| Formula | Symmetry | Functional | Remark | Result |
|---|---|---|---|---|
| C2Si3 | No. 8 | PET-OMat-S (machine-learned potential) | - | conventional cell volume (20 atoms) 238.5 Å³; volume per atom 11.92 Å³ |
| WMoSe3Te | P3m1 | rev-vdW-DF2 | - | unit-cell volume 260.3 Å³; number of formula units Z 2; volume per atom 21.69 Å³ |
| Al2B2N3Sb | No. 156 | PBE+D3(BJ) | - | volume of the unit cell 88.29 Å³; number of formula units Z 1; volume per atom 11.04 Å³ |
| LaPO | No. 11 | r²SCAN | - | unit-cell volume (Z = 4) 251.3 Å³ |
| Cs2RuAsH6 | No. 44 | r²SCAN | - | unit cell volume (40 atoms) 710.8 Å³ |
| Sc6Si2Te3Se | No. 12 | r²SCAN | - | unit cell volume (24 atoms) 552.5 Å³; volume per atom 23.02 Å³ |
| α-cristobalite SiO2 | P41212 | MACE-MPA-0 (machine-learned potential) | - | unit cell volume 186.1 Å³; number of atoms in the cell 12 |
| Co2Ga3 | No. 164 | GGA-PBEsol | - | volume of the unit cell 67.30 Å³; number of atoms in the cell 5 |
| Cs2KGdI6 | No. 14 | GGA-PBE | - | unit-cell volume 1039 Å³; number of atoms in the cell 20; volume per atom 51.95 Å³ |
| LuAgSe2 | P2/m | r²SCAN | - | cell volume (8 atoms) 203.3 Å³; volume per atom 25.41 Å³ |
| ω-Fe | P6/mmm | GGA-PBEsol | doubtful | volume of the conventional unit cell 30.99 Å³; number of atoms in the cell 3; volume per atom 10.33 Å³ |
| BaIn2 | Imma | mBEEF | - | unit cell volume (12 atoms) 393.2 Å³ |